Calculated properties

When tetragonal W$_{2}$K$_{4}$OCl$_{10}$ (space group I4/mmm, No. 139) is calculated with r2SCAN+rVV10, the net magnetic moment is 0.00 μB per formula unit.

When monoclinic Cd$_{4}$OHS$_{3}$Cl (space group P2$_{1}$/m, No. 11) is calculated with r2SCAN+rVV10, the net magnetic moment is 0.00 μB per formula unit.

We ran r2SCAN+U on rhombohedral U$_{2}$Ce$_{3}$O$_{10}$ (space group R$\bar{3}$m, No. 166) (remark: the magnetic order is undecided) and found that its net magnetic moment is 4.00 μB per formula unit.

We ran r²SCAN on tetragonal Th$_{2}$AsS (space group P4/mmm, No. 123) and found that its net magnetic moment is 0.00 μB per formula unit.

We ran GGA-PBE on monoclinic PdCo (space group C2/m, No. 12) (remark: another spin order may be lower) and found that its net magnetic moment is 2.21 μB per formula unit.

We ran r²SCAN on CsCl-type CdSr and found that its net magnetic moment is 0.00 μB per formula unit.

When orthorhombic MnO$_{5}$P (space group Pnma, No. 62) is calculated with r2SCAN+U, the net magnetic moment is 0.00 μB per formula unit.

We ran optB86b-vdW on RhBi2 (space group P-1) and found that its net magnetic moment is 0.00 μB per formula unit.